Q: What does r2SCAN give for CaZr3N3H in Pm-3m (remark: the magnetic order is undecided)?
A: The total spin moment per formula unit is 1.06 μB.

Task: estimate the r2SCAN result for Ba2LaTaO6 in C2/m.
Answer: net moment 0.00 μB per formula unit

Q: What does rev-vdW-DF2 give for Ta2Te in P4/nmm?
A: The magnetic moment is 0.00 μB/formula unit.

Task: estimate the TASK result for MnFeCoNi in I-4m2 (remark: another spin order may be lower).
Answer: total spin moment 8.86 μB/formula unit

Task: estimate the r2SCAN result for Y3GeO7 in C222_1 (remark: the magnetic order is undecided).
Answer: magnetic moment 1.00 μB/formula unit

Task: estimate the r2SCAN result for Pd2PtAu in R-3m.
Answer: total spin moment 0.97 μB per formula unit

Task: estimate the PBEsol result for Co5Ge2Si3 in C2/m (remark: another spin order may be lower).
Answer: net magnetic moment 1.85 μB per formula unit

Q: What does r2SCAN+rVV10 give for ScSbF6 in P2_1?
A: The net magnetic moment is 0.00 μB/formula unit.